Simulation summary

## LuBiAl2O6 (P4/mmm)
SevenNet-l3i5 (machine-learned potential) results
unit cell volume: 104.2 Å³
number of formula units Z: 1

## CBr2Se4 (Pna2_1)
vdW-DF3-opt2 results
remark: doubtful: it relaxed to a cell whose proportions differ from the given one's by over 8%
unit cell volume (Z = 4): 736.7 Å³
volume per atom: 26.31 Å³

## In4GaN5 (Imm2)
SOGGA11 results
unit cell volume (20 atoms): 295.5 Å³

## NaTi5O4 (R3m)
r²SCAN+rVV10 results
unit cell volume (hexagonal axes, Z = 3): 340.8 Å³